Simulation summary

## Sc5Co4Ir (space group No. 123)
DFT (r2SCAN) results
unit cell volume (Z = 1): 157.0 Å³
volume per atom: 15.70 Å³

## V4N (space group No. 221)
DFT-PBEsol results
conventional cell volume (5 atoms): 58.59 Å³

## Cu2Ga2TeS3 (space group No. 5)
r2SCAN+rVV10 results
unit-cell volume (16 atoms): 324.8 Å³

## Ga4N3F3 (space group C2)
DFT (LDA) results
unit cell volume: 211.0 Å³
number of atoms in the cell: 20

## Cs2TeO3 (space group No. 150)
r2SCAN+rVV10 results
cell volume (Z = 2): 307.7 Å³
volume per atom: 25.64 Å³

## CrCo4Rh2Pd (space group No. 115)
DFT-PBEsol results
remark: doubtful
volume of the unit cell: 95.24 Å³
number of atoms in the cell: 8

## VSb3S6 (space group No. 11)
r2SCAN+rVV10 results
volume of the unit cell: 1867 Å³
number of formula units Z: 8
volume per atom: 23.34 Å³

## MnHgCl2 (space group No. 12)
HISS results
unit-cell volume (8 atoms): 244.2 Å³

## rock-salt RbCl (space group No. 225)
DFT-PBE results
unit cell volume (Z = 4): 300.5 Å³

## Bi2FeTe5 (space group No. 2)
r2SCAN+rVV10 results
volume of the unit cell: 1031 Å³
number of formula units Z: 4

## BaHgSnS4 (space group No. 40)
r2SCAN+rVV10 results
unit cell volume (28 atoms): 781.5 Å³
volume per atom: 27.91 Å³

## NbW2Mo2 (space group No. 69)
DFT-PBEsol results
volume of the conventional unit cell (20 atoms): 316.8 Å³

## InGaAsSb (space group No. 24)
MS1 results
unit cell volume (16 atoms): 460.4 Å³
volume per atom: 28.78 Å³

## YAl13N14 (space group C222)
DFT (r2SCAN) results
unit cell volume (56 atoms): 610.4 Å³

## LaYSe2 (space group No. 160)
r2SCAN+rVV10 results
unit cell volume (hexagonal axes): 313.9 Å³
number of atoms in the cell: 12
volume per atom: 26.16 Å³

## orthorhombic CrB
PET-OMat-S (machine-learned potential) results
unit cell volume: 66.66 Å³
number of formula units Z: 4

## ZnS (space group No. 156)
PET-OMAD-S (machine-learned potential) results
unit cell volume: 384.5 Å³
number of atoms in the cell: 20

## Mo2SSe2Te (space group No. 6)
SevenNet-l3i5+D3(BJ) (machine-learned potential) results
unit cell volume: 121.8 Å³
number of formula units Z: 1

## Y2Zr3N6 (space group No. 12)
DFT (r2SCAN) results
volume of the unit cell (22 atoms): 310.6 Å³

## GaSc3N4 (space group No. 187)
PET-OMAD-S (machine-learned potential) results
cell volume: 101.1 Å³
number of formula units Z: 1

## CoPTe (space group No. 31)
PET-OMat-S (machine-learned potential) results
cell volume V (Z = 2): 103.0 Å³
volume per atom: 17.17 Å³

## YRh2B2 (space group No. 70)
DFT (r2SCAN) results
unit cell volume: 570.4 Å³
number of formula units Z: 8

## NbIr6Ge6 (space group No. 191)
DFT-PBEsol results
unit cell volume: 200.6 Å³
number of atoms in the cell: 13

## Ni2Ta5Se12 (space group No. 12)
r2SCAN+rVV10 results
unit cell volume (38 atoms): 846.3 Å³
volume per atom: 22.27 Å³